- gamma-LiBO₂: MACE-MPA-0 (machine-learned potential) volume of the unit cell (16 atoms) 118.8 Å³
- trigonal AgCu₂Al₃ [P3̄m1, No. 164]: mBEEF volume of the unit cell 83.68 Å³, number of formula units Z 1, volume per atom 13.95 Å³
- monoclinic Ga₁₅AlO₁₆(OH)₁₆ [P2, No. 3]: r2SCAN volume of the unit cell 495.4 Å³, number of formula units Z 1, volume per atom 7.740 Å³
- Sm3Ga5TiO14 [P3]: r2SCAN volume of the unit cell 284.7 Å³, number of formula units Z 1
- monoclinic Pb₂Zn₂SSe₃ [Pm, No. 6]: PBE (remark: doubtful) volume of the unit cell 205.0 Å³, number of formula units Z 1
- monoclinic KLiZrSe₃ [P2₁/m, No. 11]: r2SCAN+rVV10 volume of the unit cell (12 atoms) 306.7 Å³
- GdCuHg16Be2Se20 [P-4]: r2SCAN+rVV10 volume of the unit cell 1091 Å³, number of formula units Z 1, volume per atom 27.27 Å³
- KAgSnCl6 [P312]: HSE06 volume of the unit cell 278.9 Å³, number of atoms in the cell 9
- Mn2GeSe4 [I-42m]: r2SCAN (remark: doubtful: it relaxed to a cell whose proportions differ from the given one's by over 8%) volume of the unit cell 369.2 Å³, number of atoms in the cell 14
- monoclinic YSc₂Al₃N₆ [Cm, No. 8]: r2SCAN+rVV10 volume of the unit cell (24 atoms) 261.0 Å³, volume per atom 10.88 Å³
- monoclinic HfAsS₄ [Pm, No. 6]: r2SCAN+rVV10 volume of the unit cell 274.2 Å³, number of formula units Z 2
- Y8BiSc7O24 [P-1]: r2SCAN0 volume of the unit cell (Z = 1) 498.8 Å³
- double perovskite Sr₂AlNbO₆: PBEsol volume of the unit cell 468.2 Å³, number of formula units Z 4, volume per atom 11.71 Å³
- CdSiO3 [C2/m]: SevenNet-0 (machine-learned potential) volume of the unit cell 219.4 Å³, number of formula units Z 4
- monoclinic Sr₈Mn₂FeN₈ [C2/m, No. 12]: r2SCAN volume of the unit cell 719.3 Å³, number of atoms in the cell 38
- trigonal Au₃CdSn [P3m1, No. 156]: SevenNet-0 (machine-learned potential) volume of the unit cell (Z = 1) 111.5 Å³, volume per atom 22.30 Å³